Calculated properties

triclinic V2Te2O7F2 (P-1), at T = 300 K | r2SCAN+U+rVV10 | single-grain lattice thermal conductivity κ_l (b axis, 100 nm grain): 1.0 W/m·K
monoclinic CrW2Te2Se4 (Pc), at T = 600 K | r2SCAN+rVV10 (remark: metallic, and in good metals electrons carry most of the heat; the lattice part leaves out scattering by electrons, so may be too high) | lattice contribution to the thermal conductivity along a within one grain of size 100 nm: 0.35 W/m·K | single-grain lattice thermal conductivity κ_l (b axis, 100 nm grain): 9.7 W/m·K | single-grain lattice thermal conductivity κ_l (c axis, 100 nm grain): 9.7 W/m·K
Sr2V2O7 (P-1), at 300 K | r2SCAN meta-GGA | lattice contribution to the thermal conductivity along a within one grain of size 100 nm: 1.8 W/m·K | single-grain lattice thermal conductivity κ_l (b axis, 100 nm grain): 1.4 W/m·K | single-grain lattice thermal conductivity κ_l (c axis, 100 nm grain): 1.4 W/m·K
hexagonal Sm3FeAlS7 (P63), at T = 300 K | r2SCAN meta-GGA | lattice contribution to the thermal conductivity along a within one grain of size 100 nm: 0.50 W/m·K | single-grain lattice thermal conductivity κ_l (b axis, 100 nm grain): 0.50 W/m·K | single-grain lattice thermal conductivity κ_l (c axis, 100 nm grain): 0.79 W/m·K
La2OS2 (P21/c), at 600 K | r2SCAN meta-GGA | lattice contribution to the thermal conductivity along a within one grain of size 100 nm: 1.3 W/m·K | single-grain lattice thermal conductivity κ_l (b axis, 100 nm grain): 1.6 W/m·K | single-grain lattice thermal conductivity κ_l (c axis, 100 nm grain): 1.4 W/m·K
Sr3Ta2O8 (C2/c), at 600 K | r2SCAN meta-GGA | lattice contribution to the thermal conductivity along a within one grain of size 100 nm: 1.8 W/m·K | single-grain lattice thermal conductivity κ_l (b axis, 100 nm grain): 1.6 W/m·K | single-grain lattice thermal conductivity κ_l (c axis, 100 nm grain): 2.1 W/m·K
AgAlP2S6 (C2), at 300 K | r2SCAN+rVV10 | lattice contribution to the thermal conductivity along a within one grain of size 100 nm: 1.4 W/m·K | single-grain lattice thermal conductivity κ_l (b axis, 100 nm grain): 1.3 W/m·K | single-grain lattice thermal conductivity κ_l (c axis, 100 nm grain): 0.43 W/m·K
rhombohedral PtP2S6 (R3), at T = 600 K | r2SCAN+rVV10 | lattice contribution to the thermal conductivity along a within one grain of size 100 nm: 4.3 W/m·K | single-grain lattice thermal conductivity κ_l (b axis, 100 nm grain): 4.3 W/m·K | single-grain lattice thermal conductivity κ_l (c axis, 100 nm grain): 0.67 W/m·K
monoclinic Hg2Mn3O8 (C2/m), at T = 600 K | r2SCAN+U | lattice contribution to the thermal conductivity along a within one grain of size 100 nm: 1.8 W/m·K | single-grain lattice thermal conductivity κ_l (b axis, 100 nm grain): 2.4 W/m·K | single-grain lattice thermal conductivity κ_l (c axis, 100 nm grain): 3.3 W/m·K
rhombohedral KLi6BiO6 (R-3m), at T = 600 K | r2SCAN meta-GGA | lattice contribution to the thermal conductivity along a within one grain of size 100 nm: 2.8 W/m·K | single-grain lattice thermal conductivity κ_l (b axis, 100 nm grain): 2.8 W/m·K | single-grain lattice thermal conductivity κ_l (c axis, 100 nm grain): 3.3 W/m·K
monoclinic Na2SnO3 (C2/c), at T = 300 K | r2SCAN meta-GGA | lattice contribution to the thermal conductivity along a within one grain of size 100 nm: 4.8 W/m·K | single-grain lattice thermal conductivity κ_l (b axis, 100 nm grain): 4.9 W/m·K | single-grain lattice thermal conductivity κ_l (c axis, 100 nm grain): 2.9 W/m·K
rhombohedral Sr3Cr(BO3)3 (R-3), at T = 600 K | r2SCAN+U | lattice contribution to the thermal conductivity along a within one grain of size 100 nm: 1.4 W/m·K | single-grain lattice thermal conductivity κ_l (b axis, 100 nm grain): 1.4 W/m·K | single-grain lattice thermal conductivity κ_l (c axis, 100 nm grain): 2.0 W/m·K
CaCd2As2 (P-3m1), at 300 K | r2SCAN meta-GGA | lattice contribution to the thermal conductivity along a within one grain of size 100 nm: 1.7 W/m·K | single-grain lattice thermal conductivity κ_l (b axis, 100 nm grain): 1.7 W/m·K | single-grain lattice thermal conductivity κ_l (c axis, 100 nm grain): 1.2 W/m·K
monoclinic Cu2CdSnTe3Se (Cm), at T = 300 K | r2SCAN+rVV10 | lattice contribution to the thermal conductivity along a within one grain of size 100 nm: 2.4 W/m·K | single-grain lattice thermal conductivity κ_l (b axis, 100 nm grain): 2.4 W/m·K | single-grain lattice thermal conductivity κ_l (c axis, 100 nm grain): 1.9 W/m·K
orthorhombic InAlS3 (Cmc21), at T = 600 K | r2SCAN+rVV10 | lattice contribution to the thermal conductivity along a within one grain of size 100 nm: 2.8 W/m·K | single-grain lattice thermal conductivity κ_l (b axis, 100 nm grain): 0.43 W/m·K | single-grain lattice thermal conductivity κ_l (c axis, 100 nm grain): 2.1 W/m·K
α-Sr3(PO4)2, at T = 300 K | r2SCAN meta-GGA | single-grain lattice thermal conductivity κ_l (c axis, 100 nm grain): 1.8 W/m·K